First-principles data

r²SCAN gives La2MgAg3Zn4 (P-4m2) a DOS at the Fermi level of 0.65 per eV per atom.

r²SCAN gives SmCoIn₅ (P4/mmm, tetragonal) a DOS at the Fermi level of 0.31 per eV per atom.